Simulation summary

- Mo4SSe5Te2 in Pm, #6, -0.75% [010] uniaxial strain: PBE+D3(BJ) longest Se–neighbour distance in the first coordination sphere 2.539 Å, mean lateral strain ε_lat 0.140 %